DFT results

| Formula | Space group | Case | Functional | Remark | Result |
|---|---|---|---|---|---|
| Ba$_2$Ca(BO$_3$)$_2$ | C2/m | - | r2SCAN+U, scaled to measurement | - | Mn²⁺ emission energy (r2SCAN+U) 2.01 eV |
| BaYPuO$_6$ | P$\bar{3}$1c | - | r2SCAN+U | - | hull distance 89 meV per atom; density 5.93 g/cm3 |
| MgSc3N | Pm-3m | - | WC | - | electronic DOS in a window of about ±0.2 eV centered on the Fermi energy 1.173 states/eV per atom |
| Ba$_3$Mn$_2$ScO$_9$ | P$\bar{3}$m1 | - | r2SCAN+U | - | imaginary part of the interband dielectric function at 3 eV 1.8; imaginary part of the interband dielectric function at 5 eV 3.4 |
| Cs1 O12 Se2 Ta3 | P-3m1, no. 164 | oxygen-site chlorine, site 6i at 0.49 0.51 0.82 | HSE06 | - | (+/0) thermodynamic transition level above the valence band edge 3.19 eV; (+/0) thermodynamic transition level below the conduction band edge 0.96 eV; (0/-) thermodynamic transition level above the valence band edge 3.25 eV; (0/-) thermodynamic transition level below the conduction band edge 0.90 eV |
| Pd2Zn3Al2 | C2/m | - | r2SCAN | - | incompressibility 138 GPa |
| Hf$_3$BN$_2$ | Immm | - | HSE06 | doubtful: it includes the strain energy of another functional's geometry | heat of formation -1.6 eV atom⁻¹ |
| junction between NaTaO$_3$ and Ca$_{0.5}$Pb$_{0.5}$Hf$_{0.25}$Ge$_{0.75}$O$_3$, coherently strained to (001)-oriented LaGaO$_3$ | - | - | a dielectric-dependent hybrid + spin-orbit coupling | - | E$_v$(NaTaO$_3$) - E$_v$(Ca$_{0.5}$Pb$_{0.5}$Hf$_{0.25}$Ge$_{0.75}$O$_3$) -1.43 eV; calculated energy gap of NaTaO$_3$ 4.48 eV; calculated energy gap of Ca$_{0.5}$Pb$_{0.5}$Hf$_{0.25}$Ge$_{0.75}$O$_3$ 3.51 eV |